DFT results

According to r2SCAN+rVV10 with HSE06 band edges, a tetragonal MgSiAs2 (101)/cubic PbSe (100) stack has a valence offset (film less substrate) of -0.0957 eV and a conduction offset (film less substrate) of 1.35 eV.
At the r2SCAN+rVV10 with HSE06 band edges level, Fm-3m CdO(100) on P63/mmc BN(0001) shows a valence offset (film less substrate) of 0.267 eV and a conduction offset (film less substrate) of -4.37 eV.
According to r2SCAN+rVV10 with dielectric-dependent hybrid r2SCAN band edges, F-43m ZnSe(110) on I-42d MgSiAs2(110), fit 2 (remark: this method missed its lab check) has a valence offset (film less substrate) of -0.63 eV and a conduction offset (film less substrate) of 0.15 eV.
According to r2SCAN+rVV10 with HSE06 band edges, a tetragonal Pr2O2Te (102)/orthorhombic BaTiO3 (100) stack (remark: 4f levels left out) has a valence offset (film less substrate) of 2.66 eV and a conduction offset (film less substrate) of 1.39 eV.